Rb3Li2NpCl9 (P-3m1) / r2SCAN+U / lithium electric field gradient (Vzz) 0.108 ×10²¹ V/m² / (Vxx − Vyy)/Vzz at the Li site 0.00 / magnitude of e²qQ/h at the Li site 0.104 MHz / highest Li NQR frequency 0.052 MHz
Ta-V-Mn compound TaVMn2 (Fm-3m, #225) / DFT (r2SCAN) / modulus of elasticity in shear 124 GPa / tensile modulus 319 GPa
Y-Mg-Ni compound YMg8Ni4 (I4/mmm, #139) / DFT (r2SCAN) / λ_dip (reflectance) 600 nm / reflectivity at the dip 54 %
digenite (Cu9S5) / DFT (r2SCAN) / bare Drude plasma energy 2.20 eV / lowest unscreened intraband plasma energy over electric-field directions 1.41 eV / lowest plasmon energy 1.08 eV / optical transparency window width ΔE above the plasmon 0.00 eV / solar absorptance αs (opaque) 69 % / daylight transmission at 10 nm thickness 49 %
yttrium aluminum titanium sulfide (Y3AlTiS7) (P63, #173) / DFT (r2SCAN) / electron effective mass for density of states calculations 5.3 m₀ / effective density of states in the conduction band at 300 K 3.1e+20 cm⁻³ / energy offset of the next same-spin conduction band 0.34 eV / effective hole mass 1.0 m₀ / m*_DOS,h 5.1 m₀ / hole effective density of states (Nv) at 300 K 2.8e+20 cm⁻³
SrPoO3 (P21/c, #14) / DFT (r2SCAN) / strontium electric field gradient (Vzz) -4.23 ×10²¹ V/m² / (Vxx − Vyy)/Vzz at the Sr site 0.90 / magnitude of e²qQ/h at the Sr site 31.2 MHz / highest Sr NQR frequency 4.84 MHz / polonium electric field gradient (Vzz) -62.8 ×10²¹ V/m² / (Vxx − Vyy)/Vzz at the Po site 0.29
Zn-Ga-Al compound ZnGa4Al (C2/c, #15) / DFT (r2SCAN) / magnitude of e²qQ/h at the Al site 3.05 MHz / highest Al NQR frequency 0.876 MHz
LaZrSbO6 (P312, #149) / DFT (r2SCAN) / ρ 5.69 g/cm^3 / decomposition energy ΔEd (compound minus competing phases) 50 meV per atom / cohesive energy 6.16 eV/atom
Mg2ZnCdHf2O8 (Imm2, #44) / DFT (r2SCAN) / lowest q = 0 optical phonon frequency ν_opt (minus sign if imaginary) 76.50 cm^-1
Sc-Ga-Al compound Sc2Ga2Al3 (C2/m, #12) / DFT (r2SCAN) / average QTAIM charge of Sc 1.44 e / average QTAIM charge of Ga -1.73 e / average QTAIM charge of Al 0.19 e
MoO3-II (P21/m), C on O's site, site 2e at 0.23 0.25 0.45, in equilibrium with the phases into which the crystal would decompose / r2SCAN+rVV10 with HSE06 band edges / formation energy (charge +1, Fermi level at VBM) 3.32 eV
PdSeS (P212121), carriers: electrons / HSE06 with spin-orbit coupling where it matters, at 300 K / conduction-band DOS effective mass from HSE06 1.09 m₀